DFT results

formula; symmetry; functional; cell volume V (hexagonal axes) [Å³]; number of atoms in the cell; volume per atom [Å³]
La2AlGaO6; R-3, no. 148; r²SCAN; 340.5; 30; 11.35